Calculated properties

| compound | symmetry | functional | permittivity at 633 nm (ε1) | permittivity at 633 nm (ε2) |
|---|---|---|---|---|
| CaScRh2 | P4/mmm | r²SCAN | -6.1 | 11 |
| NbVWRu | F-43m | r²SCAN | -4.6 | 32 |
| MgCuAl | Amm2 | r²SCAN | -22 | 31 |
| Zr4AlC2Bi | P-6m2 | r²SCAN | -0.88 | 17 |
| Ag5HgSbO6 | P-31c | r²SCAN | 7.4 | 2.7 |
| Mg6In5 | Cmmm | r²SCAN | -26 | 28 |
| Ca3In2Ga9 | Immm | r²SCAN | -4.5 | 32 |
| Sr2Pd3Cu | R-3m | r²SCAN | 1.2 | 21 |
| Dy4Ir7Ge6 | Im-3m | r²SCAN | 22 | 16 |
| Ba3Ni4In4 | I-43m | r²SCAN | -4.0 | 17 |
| CoGe4 | P3_121 | r²SCAN | 18 | 46 |
| W3Mo3Al2 | R32 | r²SCAN | 6.7 | 31 |
| K2LiTlSb2 | Ibam | r2SCAN+rVV10 | 6.2 | 10 |
| Nb2NiB2 | Cmmm | r²SCAN | 7.4 | 23 |
| Zr4RhPt | Cmmm | r²SCAN | -7.4 | 29 |
| Mg4In2Bi | I-42d | r²SCAN | -21 | 21 |